DFT results

* Co2VSi (P4/mmm): r2SCAN V NQCC (absolute value) 2.80 MHz, frequency of the uppermost V NQR line 0.599 MHz, Vzz at the Si nucleus -1.55 ×10²¹ V/m², quadrupole asymmetry parameter for silicon 0.00
* ScPaVO6 (C2): r2SCAN V NQCC (absolute value) 4.78 MHz, frequency of the uppermost V NQR line 1.02 MHz
* LaNiPdSnAs (P4/nmm): r2SCAN Ni NQCC (absolute value) 4.85 MHz, frequency of the uppermost Ni NQR line 2.42 MHz, Vzz at the Sn nucleus 0.64 ×10²¹ V/m², quadrupole asymmetry parameter for tin 0.00, Vzz at the As nucleus -8.55 ×10²¹ V/m², quadrupole asymmetry parameter for arsenic 0.00
* Ca2CoIr3Ga4 (P-4m2): r2SCAN Co NQCC (absolute value) 104 MHz, frequency of the uppermost Co NQR line 22.2 MHz
* Hf6CoAl2 (P-62m): r2SCAN Al NQCC (absolute value) 10.6 MHz, frequency of the uppermost Al NQR line 3.17 MHz
* ordered ZnGa0.5Al1.5 (P63/mmc): r2SCAN Ga NQCC (absolute value) 11.6 MHz, frequency of the uppermost Ga NQR line 5.80 MHz
* CoTiTeO6 (P-31c): r²SCAN+U Ti NQCC (absolute value) 18.4 MHz, frequency of the uppermost Ti NQR line 3.95 MHz, Vzz at the Te nucleus 2.46 ×10²¹ V/m², quadrupole asymmetry parameter for tellurium 0.00, Vzz at the O nucleus 9.69 ×10²¹ V/m², quadrupole asymmetry parameter for oxygen 0.66
* KGaP2O7 (P21/c): r2SCAN Ga NQCC (absolute value) 4.29 MHz, frequency of the uppermost Ga NQR line 2.20 MHz
* Ni5GeB2 (I4/mcm): r2SCAN B NQCC (absolute value) 0.174 MHz, frequency of the uppermost B NQR line 0.096 MHz
* Au3GaSb (P21/m): r2SCAN Sb NQCC (absolute value) 189 MHz, frequency of the uppermost Sb NQR line 53.6 MHz
* C9H12BrN3O4S (P-1): r²SCAN+rVV10 Br NQCC (absolute value) 568 MHz, frequency of the uppermost Br NQR line 285 MHz
* Y2Rh2Cu (C2/c): r2SCAN Cu NQCC (absolute value) 20.4 MHz, frequency of the uppermost Cu NQR line 10.7 MHz
* BaMgZn2Ge2 (P-3m1): r2SCAN Mg NQCC (absolute value) 0.585 MHz, frequency of the uppermost Mg NQR line 0.176 MHz, Vzz at the Zn nucleus 7.33 ×10²¹ V/m², quadrupole asymmetry parameter for zinc 0.00, Zn NQCC (absolute value) 21.6 MHz, frequency of the uppermost Zn NQR line 6.49 MHz
* ordered Ba0.5Ca0.5RhIn2 (Amm2): r2SCAN Ca NQCC (absolute value) 3.14 MHz, frequency of the uppermost Ca NQR line 0.632 MHz
* NiPd2Te2 (Ibam): r2SCAN Pd NQCC (absolute value) 46.3 MHz, frequency of the uppermost Pd NQR line 12.3 MHz, Vzz at the Te nucleus -4.23 ×10²¹ V/m², quadrupole asymmetry parameter for tellurium 0.53
* CaCuP2O7 (P21/c): r2SCAN Cu NQCC (absolute value) 92.2 MHz, frequency of the uppermost Cu NQR line 46.1 MHz
* Sc4NiPd2Ag (R-3m): r2SCAN Pd NQCC (absolute value) 3.86 MHz, frequency of the uppermost Pd NQR line 1.16 MHz, Vzz at the Ag nucleus -1.56 ×10²¹ V/m², quadrupole asymmetry parameter for silver 0.00
* Cs2CoFeSe4 (Fddd): r²SCAN+rVV10 Co NQCC (absolute value) 125 MHz, frequency of the uppermost Co NQR line 25.0 MHz, Vzz at the Fe nucleus -1.48 ×10²¹ V/m², quadrupole asymmetry parameter for iron 0.14, Vzz at the Se nucleus -9.79 ×10²¹ V/m², quadrupole asymmetry parameter for selenium 0.53
* K2Hg3Ge2Te8 (C2): r²SCAN+rVV10 Ge NQCC (absolute value) 11.3 MHz, frequency of the uppermost Ge NQR line 1.86 MHz
* Na2CuMnF8 (Cmmm): r²SCAN+U Cu NQCC (absolute value) 87.6 MHz, frequency of the uppermost Cu NQR line 45.4 MHz, Vzz at the Mn nucleus -2.49 ×10²¹ V/m², quadrupole asymmetry parameter for manganese 0.46, Mn NQCC (absolute value) 19.8 MHz, frequency of the uppermost Mn NQR line 5.74 MHz
* SrZnOSe (P212121): r2SCAN Zn NQCC (absolute value) 14.6 MHz, frequency of the uppermost Zn NQR line 4.21 MHz, Vzz at the O nucleus 6.70 ×10²¹ V/m², quadrupole asymmetry parameter for oxygen 0.32, O NQCC (absolute value) 4.15 MHz, frequency of the uppermost O NQR line 1.22 MHz
* Yb2ScTaO6 (P21/c): r2SCAN Ta NQCC (absolute value) 569 MHz, frequency of the uppermost Ta NQR line 120 MHz
* LaFeRuGe2 (I-4m2): r2SCAN Ge NQCC (absolute value) 40.6 MHz, frequency of the uppermost Ge NQR line 6.76 MHz
* Cr(SO4)2Cl (C2/m): r²SCAN+U+rVV10 S NQCC (absolute value) 7.02 MHz, frequency of the uppermost S NQR line 3.52 MHz, Vzz at the Cl nucleus 42.3 ×10²¹ V/m², quadrupole asymmetry parameter for chlorine 0.48, Cl NQCC (absolute value) 83.6 MHz, frequency of the uppermost Cl NQR line 43.4 MHz
* BaCuAlGe2 (I-4m2): r2SCAN Cu NQCC (absolute value) 7.01 MHz, frequency of the uppermost Cu NQR line 3.50 MHz, Vzz at the Al nucleus -1.09 ×10²¹ V/m², quadrupole asymmetry parameter for aluminum 0.00, Al NQCC (absolute value) 3.86 MHz, frequency of the uppermost Al NQR line 1.16 MHz
* Ni5ZnS (P4/mmm): r2SCAN S NQCC (absolute value) 2.54 MHz, frequency of the uppermost S NQR line 1.27 MHz
* Sc6Hf2Zr (P-6m2): r2SCAN Zr NQCC (absolute value) 28.9 MHz, frequency of the uppermost Zr NQR line 8.67 MHz
* Cs2ZrGe2O7 (C2/c): r2SCAN Zr NQCC (absolute value) 19.0 MHz, frequency of the uppermost Zr NQR line 5.58 MHz, Vzz at the Ge nucleus 7.44 ×10²¹ V/m², quadrupole asymmetry parameter for germanium 0.07, Ge NQCC (absolute value) 35.2 MHz, frequency of the uppermost Ge NQR line 5.87 MHz
* NaGe2N3 (Cmc21): r2SCAN Ge NQCC (absolute value) 35.9 MHz, frequency of the uppermost Ge NQR line 5.98 MHz
* Zr2TiNbO (P4/mmm): r2SCAN Ti NQCC (absolute value) 19.8 MHz, frequency of the uppermost Ti NQR line 4.25 MHz, Vzz at the Nb nucleus 1.79 ×10²¹ V/m², quadrupole asymmetry parameter for niobium 0.00, Nb NQCC (absolute value) 13.9 MHz, frequency of the uppermost Nb NQR line 2.31 MHz
* VRuRh4 (Cmmm): r2SCAN Ru NQCC (absolute value) 32.9 MHz, frequency of the uppermost Ru NQR line 9.73 MHz
* TiMnRh6 (P4/mmm): r2SCAN Mn NQCC (absolute value) 4.43 MHz, frequency of the uppermost Mn NQR line 1.33 MHz